orthorhombic SrCuScSe2S (space group Cmcm)
functional: DFT-r2SCAN
computed direct gap E_g^dir: 1.25 eV

monoclinic Ba2Mg3F10 (space group C2/m)
functional: DFT-r2SCAN
shortest Mg–F bond length: 1.93 Å
shortest Ba–F bond length: 2.60 Å

tetragonal SrScGa2 (space group P4/mmm)
functional: DFT-r2SCAN
Re ε_r at 633 nm wavelength: -3.1
ε_2 at 633 nm: 22

LaGdO2 (space group R-3m)
functional: DFT-r2SCAN
shortest Gd–O bond length: 2.36 Å
shortest La–O bond length: 2.69 Å

triclinic K2PbO2 (potassium plumbite) (space group P-1)
functional: DFT-r2SCAN
conduction-band density-of-states effective mass: 0.92 m0
CB effective density of states at 300 K: 2.2e+19 cm^-3
splitting between the lowest and second-lowest conduction bands: 0.55 eV
hole effective mass: 3.8 m0
hole DOS mass m_dh: 5.0 m0
effective density of states in the valence band at 300 K: 2.8e+20 cm^-3

tetragonal Hf2MnB2 (1 0 1) surface (space group P4/mbm), 5.8 Å film
functional: DFT-PBEsol
work function Φ: 3.7 eV

orthorhombic Y3Al (space group Immm)
functional: DFT-r2SCAN
electric field gradient V_zz at Al: 0.26 ×10²¹ V/m²
asymmetry parameter of the electric field gradient at Al: 0.62
unsigned quadrupole coupling constant (QCC) of Al: 0.937 MHz
max. NQR freq. (Al): 0.264 MHz

rhombohedral CaLa2SnO6 (space group R-3)
functional: DD-PBE0
computed maximum bandgap in the neighbourhood of the Fermi energy: 6.220 eV
computed gap between the highest occupied and lowest unoccupied levels: 6.220 eV

hexagonal YScO3 (yttrium scandate) (space group P63/mmc)
functional: BLYP
formation energy: -3.8 eV atom⁻¹

hexagonal SrIn2P2 (space group P63/mmc), at 300 K
functional: r2SCAN+rVV10
lattice thermal conductivity: 7.8 W/(m K)
phonon thermal conductivity of the isotopically pure crystal: 7.8 W/(m K)
phonon thermal conductivity for a grain size of 100 nm: 4.2 W/(m K)
lattice heat diffusivity: 5.3 mm²/s
constant-volume heat capacity: 1.48 MJ/(m³ K)
anharmonic linewidth/frequency (heat-capacity-weighted, %): 1.3

trigonal AgZn7Ga4 (space group P-3m1)
functional: DFT-r2SCAN
C11: 89.2 GPa
C12: 68.2 GPa
C13: 66.0 GPa
C33: 154 GPa
C44: 37.5 GPa
C14: 9.2 GPa

orthorhombic Eu3In2P4 (space group Pnnm)
functional: r2SCAN+rVV10
ρλ along the worst axis: 479 ×10⁻¹⁶ Ω m²
transport spin polarization P_t: 56 %

monoclinic Tl3Tm2SbS6 (space group C2/m)
functional: r2SCAN+rVV10
electron effective mass m_e* at 6° to [10−1]: 0.17 m0
effective electron mass m*_e (∥ [101]): 0.38 m0
electron m* (∥ b): 0.40 m0

La6Ru2RhPt (space group R3)
functional: DFT-r2SCAN
interband ε_2 at 0.5 eV: 44
interband ε_2 at 0.75 eV: 33
interband ε_2 at 1 eV: 29
interband ε_2 at 1.25 eV: 29
interband ε_2 at 1.5 eV: 26
interband ε_2 at 2 eV: 19

cubic NiRuCuGe (space group F-43m)
functional: DFT-r2SCAN
unscreened Drude plasma frequency ħω_p: 4.93 eV
lowest plasmon energy: 8.38 eV
plasmonic figure of merit −ε′/ε″ at 633 nm: 0.11
solar absorptance α_s (opaque): 43 %
visible light transmittance of a 10 nm film: 29 %
avg. Im ε_inter for λ from 800 to 2500 nm: 33

monoclinic La6Rh3P (space group P21/m)
functional: DFT-r2SCAN
electric field gradient V_zz at P: 1.46 ×10²¹ V/m²
asymmetry parameter of the electric field gradient at P: 0.02

Ta3GaSi (space group Cmmm)
functional: DFT-r2SCAN
density: 13.30 g/cm^3
energy relative to the most stable decomposition products: 22 meV atom⁻¹
cohesion energy: 6.80 eV atom⁻¹
DOS(E_F): 0.29 per eV per atom

tetragonal Fe2CrO4 (chromium ferrite) (space group P41)
functional: r2SCAN+U
saturation magnetization: 0.32 T
measured: Fe2CrO4 (spinel, Fd-3m): saturation moment per atom = 0.292 μB (10 K)

Sr4Cu3Zn (space group Pmm2)
functional: DFT-r2SCAN
G: 13.0 GPa
E: 33.6 GPa
transverse contraction ratio: 0.29
density: 4.33 g/cm^3
incompressibility K: 25.1 GPa
elastic anisotropy (universal index): 1.7

monoclinic Ag2In2Te3S (space group C2)
functional: strained cells' levels (r2SCAN, without spin-orbit coupling)
DP constant for holes: 2.3 eV

monoclinic MgH4C4O6 (space group C2/c)
functional: DFT-r2SCAN
electron effective mass m*: 3.90 m0

trigonal MnGeTeO6 (space group P312)
functional: r2SCAN+U
highest phonon frequency ω_max: 737 cm^-1
average phonon frequency: 406 cm^-1
Debye characteristic temperature from the first moment of the phonon spectrum: 779 K
largest gap in the phonon spectrum: 18 cm^-1
vibrational zero-point energy: 75.5 meV atom⁻¹
specific heat c_v at 298 K: 0.458 J g⁻¹ K⁻¹

rhombohedral TlFe(BO3)(NO3) (space group R3)
functional: r2SCAN+U+rVV10
magnetic moment per atom: 0.0 μB/atom

triclinic ZrTi3Zn (space group P-1)
functional: DFT-r2SCAN
nearest-neighbour spacing d(Zn–Zn): 2.65 Å
nearest-neighbour spacing d(Ti–Ti): 2.67 Å
shortest Zr–Ti bond length: 2.88 Å